Simulation summary

At the r2SCAN+rVV10 level, Mo2Se5 (P1) shows a density of 6.29 g/cm3, an energy above the convex hull of competing phases of 19 meV/atom and a cohesive energy of the solid of 4.27 eV atom⁻¹.